{"formula": "YFeRu", "sg": "Imma", "xc": "DFT (r2SCAN)", "imaginary part of the interband dielectric function at 0.5 eV": 61, "imaginary part of the interband dielectric function at 0.75 eV": 45, "imaginary part of the interband dielectric function at 1 eV": 44, "imaginary part of the interband dielectric function at 1.25 eV": 41, "imaginary part of the interband dielectric function at 1.5 eV": 34, "imaginary part of the interband dielectric function at 2 eV": 24}